Crystal	Symmetry	Theory	Result
TiGeSi	C2/c	PBEsol	unit-cell volume 175.7 Å³; number of atoms in the cell 12
TiMo3	Immm	PBEsol	unit-cell volume (Z = 2) 122.1 Å³
C15 ScAl2	Fd-3m	r2SCAN	unit-cell volume (Z = 8) 430.8 Å³
AgCuGeSe3	Cm	PBE	unit-cell volume (Z = 2) 293.0 Å³
SnS2	P63/mmc	r2SCAN+rVV10	unit-cell volume 154.8 Å³; number of formula units Z 2
GaVC2	P3m1	PBE	unit-cell volume (12 atoms) 147.9 Å³
CsMnFeSb2	P4_2/mmc	r2SCAN	unit-cell volume (Z = 2) 306.8 Å³; volume per atom 30.68 Å³
Au3In2Sn4	Imm2	r2SCAN	unit-cell volume (Z = 2) 444.4 Å³
NbVC	P3m1	r2SCAN	unit-cell volume 37.51 Å³; number of formula units Z 1; volume per atom 12.50 Å³
Zr2C	R-3m	rev-vdW-DF2	unit-cell volume (hexagonal axes, Z = 3) 153.1 Å³
Si7C	I-42m	r2SCAN	unit-cell volume (Z = 2) 274.1 Å³
γ-copper(I) iodide	-	vdW-DF-cx	unit-cell volume (Z = 4) 214.1 Å³